DFT results

When In2PSb (P3m1) is calculated with PBE, the unit cell volume is 125.2 Å³ and the number of formula units Z is 1.

When Sc2LiNaS4 (P4/mmm) is calculated with PBE, the unit cell volume is 147.2 Å³ and the number of formula units Z is 1.

When Au7Pt (I4/mmm) is calculated with PBEsol, the unit cell volume (Z = 2) is 267.6 Å³.

We ran r2SCAN on PdS (P42/mmc) and found that its unit cell volume (Z = 2) is 75.42 Å³.